First-principles data

[PBEsol] Li2Lu2Pd2SiGe [R3m, no. 160]: volume of the conventional unit cell (hexagonal axes, 24 atoms) = 378.8 Å³
[MACE-MPA-0 (machine-learned potential)] CrFeCN [P3m1, no. 156]: volume of the conventional unit cell (Z = 1) = 36.63 Å³, volume per atom = 9.158 Å³
[r2SCAN] Li2OsO4 [P-1, no. 2]: volume of the conventional unit cell (14 atoms) = 146.4 Å³, volume per atom = 10.46 Å³
[SevenNet-l3i5 (machine-learned potential)] Ni2Cu2N [P4/mmm]: volume of the conventional unit cell (5 atoms) = 54.27 Å³